Calculated properties

[DFT (r2SCAN)] BiIn2RuO8 (Cmmm) (remark: may be too low, without LO-TO splitting): ω_max = 742 cm-1
[r2SCAN+U] La3Fe2O10 (C2/m) (remark: may be too low, without LO-TO splitting): ω_max = 653 cm-1
[DFT (r2SCAN)] BaPtGe (P213): ω_max = 232 cm-1, average phonon frequency = 118 cm-1, θD (from mean phonon frequency) = 226 K, widest phononic band gap = 84 cm-1, E_ZPE = 22.0 meV atom⁻¹, isochoric specific heat capacity (298 K) = 0.179 J/(g K)
[DFT (r2SCAN)] Cs2HfGe3O9 (P6_3/m): ω_max = 961 cm-1, average phonon frequency = 347 cm-1, θD (from mean phonon frequency) = 667 K, widest phononic band gap = 218 cm-1, E_ZPE = 64.6 meV atom⁻¹, isochoric specific heat capacity (298 K) = 0.356 J/(g K)
[DFT (r2SCAN)] MgB12C2 (C2/c): ω_max = 1113 cm-1, average phonon frequency = 714 cm-1, θD (from mean phonon frequency) = 1370 K, widest phononic band gap = 23 cm-1, E_ZPE = 132.8 meV atom⁻¹, isochoric specific heat capacity (298 K) = 0.904 J/(g K)
[DFT (r2SCAN)] ZrIr3B4 (P6_3/m): ω_max = 839 cm-1, average phonon frequency = 327 cm-1, θD (from mean phonon frequency) = 627 K, widest phononic band gap = 50 cm-1, E_ZPE = 60.8 meV atom⁻¹, isochoric specific heat capacity (298 K) = 0.221 J/(g K)
[r2SCAN+rVV10] cinnabar (HgS): ω_max = 358 cm-1, highest LO phonon frequency at Γ = 358 cm-1, average phonon frequency = 154 cm-1, θD (from mean phonon frequency) = 296 K, widest phononic band gap = 90 cm-1, E_ZPE = 28.7 meV atom⁻¹; vs expt.: HgS (phase not stated): Debye temperature 152 K (calorimetric, extrapolated to 0 K)
[DFT (r2SCAN)] BiSc2IrO8 (Cmmm): ω_max = 759 cm-1, average phonon frequency = 364 cm-1, θD (from mean phonon frequency) = 698 K, widest phononic band gap = 0 cm-1, E_ZPE = 67.6 meV atom⁻¹, isochoric specific heat capacity (298 K) = 0.367 J/(g K)